Calculated properties

CdIn2SiAs4 [I-42m] by DFT (r2SCAN) => one-dimensional root-mean-square displacement of indium at 0 K 4.2 pm, one-dimensional root-mean-square displacement of indium at 300 K 10.8 pm
orthorhombic Mg2OS [Pmmn] by DFT (r2SCAN) => one-dimensional root-mean-square displacement of oxygen at 0 K 5.2 pm, one-dimensional root-mean-square displacement of oxygen at 300 K 7.1 pm, one-dimensional root-mean-square displacement of magnesium at 0 K 5.5 pm, one-dimensional root-mean-square displacement of magnesium at 300 K 8.7 pm, one-dimensional root-mean-square displacement of sulfur at 0 K 5.0 pm, one-dimensional root-mean-square displacement of sulfur at 300 K 7.9 pm
orthorhombic Ge2SeS [Pmc21] by DFT (r2SCAN) => one-dimensional root-mean-square displacement of sulfur at 0 K 5.5 pm, one-dimensional root-mean-square displacement of sulfur at 300 K 11.6 pm, one-dimensional root-mean-square displacement of germanium at 0 K 4.9 pm, one-dimensional root-mean-square displacement of germanium at 300 K 12.1 pm, one-dimensional root-mean-square displacement of selenium at 0 K 4.5 pm, one-dimensional root-mean-square displacement of selenium at 300 K 11.3 pm
geikielite (magnesium titanate) [R-3] by DFT (r2SCAN) => one-dimensional root-mean-square displacement of oxygen at 0 K 5.2 pm, one-dimensional root-mean-square displacement of oxygen at 300 K 7.0 pm, one-dimensional root-mean-square displacement of magnesium at 0 K 5.0 pm, one-dimensional root-mean-square displacement of magnesium at 300 K 7.1 pm, one-dimensional root-mean-square displacement of titanium at 0 K 3.8 pm, one-dimensional root-mean-square displacement of titanium at 300 K 6.0 pm